compound & space group & theory & atomic volume at 300 K with phonon contributions (r2SCAN+U) [Å³ per atom] \\
\hline
TiPt$_2$O$_6$ & Pnma & r2SCAN+U, at 300 K with vibrations & 11.69 \\